At the r²SCAN+rVV10 level, HfAg2Te3 (P21/m) shows a calculated minimum vertical gap between the valence and conduction bands of 0.39 eV and a calculated band gap in the presence of spin-orbit coupling of 0.38 eV.
According to DFT-HSE06, C2H10AlN (P21/c) has a calculated minimum vertical gap between the valence and conduction bands of 6.33 eV and a calculated band gap in the presence of spin-orbit coupling of 6.33 eV.
At the DFT-HSE06 level, Eu2CsF7 (Fd-3m) shows a calculated minimum vertical gap between the valence and conduction bands of 5.15 eV.
According to r²SCANh, TiPoO4 (P21212) has a calculated minimum vertical gap between the valence and conduction bands of 2.39 eV and a density of 7.15 g/cm³.